Calculated properties

AlGa2Pt5 (Pbam) by r²SCAN -> absolute value of eQV_zz/h at the aluminum nucleus 7.69 MHz, highest Al NQR frequency 2.07 MHz
hexagonal close-packed Ru, point defect Al_Ru, 1 in every 36 substituted by r²SCAN -> near-Fermi-level density of states (DOS, window half-width ≈ 0.4 eV) 0.811 states/eV per atom
ZnRu2La3 (P4/mmm) by r²SCAN -> La–Ru nearest-neighbor distance 3.03 Å, La–Zn nearest-neighbor distance 3.28 Å
AlNiMoNb (F-43m) by r²SCAN -> minimum optical phonon frequency ω_min at the Γ point (imaginary modes negative) 184.6 cm-1